DFT results

orthorhombic SmCsSiS4 (P212121), point defect Vac_{S}, 4a (0.11, 0.25, 0.85), allowed μi giving the lowest defect ΔHf / r2SCAN+rVV10 with HSE06 band edges / defect formation energy of the +2 charge state for EF at the valence band edge -1.23 eV / defect formation energy of the +1 charge state for EF at the valence band edge 0.07 eV / defect formation energy of the 0 charge state for EF at the valence band edge 1.58 eV
tetragonal CdMgTe2 (I-42d), point defect Mg_{Cd}, under the most favorable growth conditions for the defect / r2SCAN+rVV10 with HSE06 band edges / defect formation energy of the +2 charge state for EF at the valence band edge 0.97 eV / defect formation energy of the 0 charge state for EF at the valence band edge -0.01 eV
tetragonal Ga3CuAs2Te2 (P-4m2), point defect As_{Te}, under the most favorable growth conditions for the defect / r2SCAN+rVV10 with HSE06 band edges / defect formation energy of the 0 charge state for EF at the valence band edge 0.62 eV / defect formation energy of the -1 charge state for EF at the valence band edge 0.65 eV
tetragonal AcSF (P4/nmm), point defect Br_{S}, under the most favorable growth conditions for the defect / r2SCAN with HSE06 band edges (remark: Its formation energy is below zero at every Fermi level, so either the crystal takes up this defect in bulk, or a competing phase that would limit it isn't listed) / defect formation energy of the +1 charge state for EF at the valence band edge -3.04 eV / defect formation energy of the 0 charge state for EF at the valence band edge -0.14 eV
wurtz-stannite CdCu2SiSe4, point defect Dy_{Cd}, under the most favorable growth conditions for the defect / r2SCAN with HSE06 band edges (remark: further charges may be stable) / defect formation energy of the +1 charge state for EF at the valence band edge 0.52 eV / defect formation energy of the 0 charge state for EF at the valence band edge 2.07 eV / defect formation energy of the -1 charge state for EF at the valence band edge 4.03 eV
La3YO6 (Ia-3), Y on La's site, in the growth that favours it most / r2SCAN with HSE06 band edges / defect formation energy of the +1 charge state for EF at the valence band edge -0.39 eV / defect formation energy of the 0 charge state for EF at the valence band edge 0.14 eV
double perovskite strontium yttrium tantalate, point defect Sr_{Y}, under the most favorable growth conditions for the defect / r2SCAN with HSE06 band edges / defect formation energy of the +1 charge state for EF at the valence band edge 1.40 eV / defect formation energy of the 0 charge state for EF at the valence band edge 1.61 eV / defect formation energy of the -1 charge state for EF at the valence band edge 2.68 eV
CuHg2AlSe4 (I-4), Hg vacancy, site 2c at 0 0.5 0.25, in the growth that favours it most / r2SCAN+rVV10 with HSE06 band edges / defect formation energy of the +2 charge state for EF at the valence band edge 2.27 eV / defect formation energy of the 0 charge state for EF at the valence band edge 1.75 eV / defect formation energy of the -1 charge state for EF at the valence band edge 1.77 eV / defect formation energy of the -2 charge state for EF at the valence band edge 1.86 eV
rhombohedral yttrium carbodiimide (R-3c), point defect Zr_{Y}, in equilibrium with the competing phases the host would decompose into / r2SCAN with HSE06 band edges / defect formation energy of the +1 charge state for EF at the valence band edge -1.21 eV / defect formation energy of the 0 charge state for EF at the valence band edge 2.65 eV / defect formation energy of the -1 charge state for EF at the valence band edge 6.80 eV / defect formation energy of the -2 charge state for EF at the valence band edge 11.52 eV / defect formation energy of the -3 charge state for EF at the valence band edge 16.55 eV
monoclinic Ti3La2O9 (C2/m), point defect Vac_{O}, 2c site (0, 0, 0.5), most favorable growth conditions for this defect / r2SCAN with HSE06 band edges (remark: further charges may be stable; The perfect crystal gains by a distortion that a defect or a carrier set off in another calculation, so it is probably unstable at 0 K, and these numbers are for the undistorted form) / defect formation energy of the +2 charge state for EF at the valence band edge -6.55 eV / defect formation energy of the +1 charge state for EF at the valence band edge -3.00 eV / defect formation energy of the 0 charge state for EF at the valence band edge 0.56 eV
BaGe2As2 (P42mc), Te on As's site, in the growth that favours it most / r2SCAN+rVV10 with HSE06 band edges / defect formation energy of the +1 charge state for EF at the valence band edge 1.14 eV / defect formation energy of the 0 charge state for EF at the valence band edge 1.83 eV
orthorhombic AgYBaSe3 (Cmcm), point defect H_{i}, under the most favorable growth conditions for the defect / r2SCAN+rVV10 with HSE06 band edges / defect formation energy of the +1 charge state for EF at the valence band edge 0.83 eV / defect formation energy of the -1 charge state for EF at the valence band edge 3.26 eV
orthorhombic antimony trisulfide, point defect Sb_{S}, 4c site (0.38, 0.25, 0.56), most favorable growth conditions for this defect / r2SCAN+rVV10 with HSE06 band edges / defect formation energy of the +3 charge state for EF at the valence band edge -1.42 eV / defect formation energy of the +2 charge state for EF at the valence band edge -0.23 eV / defect formation energy of the +1 charge state for EF at the valence band edge -0.06 eV / defect formation energy of the 0 charge state for EF at the valence band edge 1.15 eV / defect formation energy of the -1 charge state for EF at the valence band edge 1.99 eV
orthorhombic GaLaSr2O5 (Fmmm), point defect Sr_{La}, under the most favorable growth conditions for the defect / r2SCAN with HSE06 band edges / defect formation energy of the -1 charge state for EF at the valence band edge 1.37 eV
orthorhombic barium dititanate (Pnma), point defect Vac_{O}, 4c site (0.27, 0.25, 0.72), most favorable growth conditions for this defect / r2SCAN with HSE06 band edges (remark: further charges may be stable) / defect formation energy of the +2 charge state for EF at the valence band edge -5.85 eV / defect formation energy of the +1 charge state for EF at the valence band edge -2.13 eV / defect formation energy of the 0 charge state for EF at the valence band edge 2.40 eV
CuAu-ordered Ga2SbAs (P-4m2), point defect C_{As}, under the most favorable growth conditions for the defect / r2SCAN+rVV10 with HSE06 band edges / defect formation energy of the 0 charge state for EF at the valence band edge 2.18 eV / defect formation energy of the -1 charge state for EF at the valence band edge 2.19 eV
monoclinic Ho3PrS6 (P21/m), point defect Zr_{Ho}, Wyck. 2e, frac. coords 0.16 0.25 0.59, defect's lowest-energy growth limit / r2SCAN with HSE06 band edges (remark: further charges may be stable) / defect formation energy of the +1 charge state for EF at the valence band edge -1.52 eV / defect formation energy of the 0 charge state for EF at the valence band edge 0.23 eV
Cd2GeP4 (Pnma), Cd vacancy, in the growth that favours it most / r2SCAN with HSE06 band edges (remark: further charges may be stable) / defect formation energy of the 0 charge state for EF at the valence band edge 1.95 eV / defect formation energy of the -1 charge state for EF at the valence band edge 1.99 eV / defect formation energy of the -2 charge state for EF at the valence band edge 2.15 eV
orthorhombic GaScSr2O5 (Ima2), point defect Zr_{Sc}, under the most favorable growth conditions for the defect / r2SCAN with HSE06 band edges (remark: further charges may be stable) / defect formation energy of the +1 charge state for EF at the valence band edge -2.88 eV
monoclinic Zr3O3N2 (Cm), point defect Zr_{i}, under the most favorable growth conditions for the defect / r2SCAN with HSE06 band edges (remark: further charges may be stable) / defect formation energy of the +4 charge state for EF at the valence band edge -6.70 eV / defect formation energy of the +3 charge state for EF at the valence band edge -4.38 eV / defect formation energy of the +2 charge state for EF at the valence band edge -1.79 eV
monoclinic Ca2Ge3O8 (C2/m), point defect Sb_{Ge}, 4h site at (0, 0.26, 0.5), under the most favorable growth conditions for the defect / r2SCAN with HSE06 band edges / defect formation energy of the +1 charge state for EF at the valence band edge -2.61 eV / defect formation energy of the -1 charge state for EF at the valence band edge 5.59 eV
rhombohedral Al2MgSe4 (R-3m), point defect F_{Se}, 6c site (0, 0, 0.3), most favorable growth conditions for this defect / r2SCAN+rVV10 with HSE06 band edges / defect formation energy of the +1 charge state for EF at the valence band edge -0.45 eV / defect formation energy of the -1 charge state for EF at the valence band edge 3.29 eV
monoclinic Zn3Se2S (Cc), point defect Vac_{Zn}, 4a (0.02, 0.42, 0.01), allowed μi giving the lowest defect ΔHf / r2SCAN with HSE06 band edges / defect formation energy of the +2 charge state for EF at the valence band edge 1.78 eV / defect formation energy of the +1 charge state for EF at the valence band edge 3.02 eV / defect formation energy of the 0 charge state for EF at the valence band edge 2.44 eV / defect formation energy of the -1 charge state for EF at the valence band edge 2.61 eV / defect formation energy of the -2 charge state for EF at the valence band edge 3.77 eV
zircon-type lutetium orthovanadate, point defect O_{i}, under the most favorable growth conditions for the defect / r2SCAN with HSE06 band edges / defect formation energy of the +2 charge state for EF at the valence band edge 1.42 eV / defect formation energy of the +1 charge state for EF at the valence band edge 1.50 eV / defect formation energy of the 0 charge state for EF at the valence band edge 2.57 eV / defect formation energy of the -1 charge state for EF at the valence band edge 5.89 eV / defect formation energy of the -2 charge state for EF at the valence band edge 8.95 eV